Calculated properties

According to B3PW91, Na2B2ZrO6 (R-3m) has a unit-cell volume (hexagonal axes) of 389.8 Å³ and a number of atoms in the cell of 33.

At the r²SCAN+rVV10 level, TlTmTe2 (R-3m) shows a unit cell volume (hexagonal axes) of 401.2 Å³, a number of formula units Z of 3 and a volume per atom of 33.43 Å³.

At the DFT (PBEsol) level, LiIr2 (Fd-3m) shows a volume of the unit cell of 377.9 Å³, a number of formula units Z of 8 and a volume per atom of 15.75 Å³.

At the PET-OMAD-S (machine-learned potential) level, InGa2AlAs4 (I-4) shows a unit cell volume of 384.7 Å³ and a number of formula units Z of 2.